First-principles data

Ba₂Eu₂BiSbO (I4mm, No. 107)
functional: r²SCAN+rVV10
states at the Fermi level per eV per atom of its element (Ba 5d): 0.028
states at the Fermi level per eV per atom of its element (Eu 5d): 0.026
states at the Fermi level per eV per atom of its element (Eu 4f): 0.22
states at the Fermi level per eV per atom of its element (Bi 6s): 0.00
states at the Fermi level per eV per atom of its element (Bi 6p): 0.005
states at the Fermi level per eV per atom of its element (Sb 5s): 0.00

intermetallic Ba₂Pt₂InSn₃ (Cm, No. 8)
functional: r2SCAN meta-GGA
states at the Fermi level per eV per atom of its element (Ba 5d): 0.34
states at the Fermi level per eV per atom of its element (Pt 5d): 0.21
states at the Fermi level per eV per atom of its element (In 5s): 0.067
states at the Fermi level per eV per atom of its element (In 5p): 0.35
states at the Fermi level per eV per atom of its element (Sn 5s): 0.043
states at the Fermi level per eV per atom of its element (Sn 5p): 0.36

intermetallic La₃NiIn₅ (P-62m, No. 189)
functional: r2SCAN meta-GGA
states at the Fermi level per eV per atom of its element (La 5d): 0.54
states at the Fermi level per eV per atom of its element (La 4f): 0.058
states at the Fermi level per eV per atom of its element (Ni 3d): 0.54
states at the Fermi level per eV per atom of its element (In 5s): 0.073
states at the Fermi level per eV per atom of its element (In 5p): 0.22

Ni2Cu3Zn3 (Pmmm)
functional: r2SCAN meta-GGA
states at the Fermi level per eV per atom of its element (Ni 3d): 0.65
states at the Fermi level per eV per atom of its element (Cu 3d): 0.10
states at the Fermi level per eV per atom of its element (Zn 3d): 0.010

intermetallic CoRhIr₆ (P4/mmm, No. 123)
functional: r2SCAN meta-GGA
states at the Fermi level per eV per atom of its element (Co 3d): 0.72
states at the Fermi level per eV per atom of its element (Rh 4d): 0.75
states at the Fermi level per eV per atom of its element (Ir 5d): 0.73

intermetallic YMg₂In (F-43m, No. 216)
functional: r2SCAN meta-GGA
states at the Fermi level per eV per atom of its element (Y 4d): 0.56
states at the Fermi level per eV per atom of its element (In 5s): 0.022
states at the Fermi level per eV per atom of its element (In 5p): 0.11

BiHgN (C2/m)
functional: r²SCAN+rVV10
states at the Fermi level per eV per atom of its element (Bi 6s): 0.002
states at the Fermi level per eV per atom of its element (Bi 6p): 0.076
states at the Fermi level per eV per atom of its element (Hg 5d): 0.004
states at the Fermi level per eV per atom of its element (N 2p): 0.003

ordered La₄Sb₂.₅As₀.₅ (I-4, No. 82)
functional: r²SCAN+rVV10
states at the Fermi level per eV per atom of its element (La 5d): 1.54
states at the Fermi level per eV per atom of its element (La 4f): 0.15
states at the Fermi level per eV per atom of its element (Sb 5s): 0.010
states at the Fermi level per eV per atom of its element (Sb 5p): 0.18
states at the Fermi level per eV per atom of its element (As 4s): 0.010
states at the Fermi level per eV per atom of its element (As 4p): 0.15

intermetallic V₂WRh₉ (R-3m, No. 166)
functional: r2SCAN meta-GGA
states at the Fermi level per eV per atom of its element (V 3d): 0.47
states at the Fermi level per eV per atom of its element (W 5d): 0.25
states at the Fermi level per eV per atom of its element (Rh 4d): 0.57

Zr₆CN₂ (P-31m, No. 162)
functional: r2SCAN meta-GGA
states at the Fermi level per eV per atom of its element (Zr 4d): 0.64
states at the Fermi level per eV per atom of its element (C 2p): 0.10
states at the Fermi level per eV per atom of its element (N 2p): 0.066

intermetallic Eu₂NiPdGa₄ (Amm2, No. 38)
functional: r2SCAN meta-GGA
states at the Fermi level per eV per atom of its element (Eu 5d): 0.50
states at the Fermi level per eV per atom of its element (Eu 4f): 0.89
states at the Fermi level per eV per atom of its element (Ni 3d): 0.43
states at the Fermi level per eV per atom of its element (Pd 4d): 0.17
states at the Fermi level per eV per atom of its element (Ga 4s): 0.044
states at the Fermi level per eV per atom of its element (Ga 4p): 0.41

intermetallic MgFe₆Al₆ (Immm, No. 71)
functional: r2SCAN meta-GGA
states at the Fermi level per eV per atom of its element (Fe 3d): 0.44
states at the Fermi level per eV per atom of its element (Al 3p): 0.18

lanthanum scandium silicide La₂Sc₃Si₄ (P2₁/c, No. 14)
functional: r2SCAN meta-GGA
states at the Fermi level per eV per atom of its element (La 5d): 1.02
states at the Fermi level per eV per atom of its element (La 4f): 0.090
states at the Fermi level per eV per atom of its element (Sc 3d): 1.24
states at the Fermi level per eV per atom of its element (Si 3p): 0.21

Hf6Co16Si7 (Fm-3m)
functional: r2SCAN meta-GGA
states at the Fermi level per eV per atom of its element (Hf 5d): 0.32
states at the Fermi level per eV per atom of its element (Co 3d): 0.42
states at the Fermi level per eV per atom of its element (Si 3p): 0.17

intermetallic Ba₃InGa₃ (C2/m, No. 12)
functional: r2SCAN meta-GGA
states at the Fermi level per eV per atom of its element (Ba 5d): 0.57
states at the Fermi level per eV per atom of its element (In 5s): 0.020
states at the Fermi level per eV per atom of its element (In 5p): 0.20
states at the Fermi level per eV per atom of its element (Ga 4s): 0.024
states at the Fermi level per eV per atom of its element (Ga 4p): 0.59

scandium silicide Sc₅Si₄ (Pnma, No. 62)
functional: r2SCAN meta-GGA
states at the Fermi level per eV per atom of its element (Sc 3d): 1.09
states at the Fermi level per eV per atom of its element (Si 3p): 0.18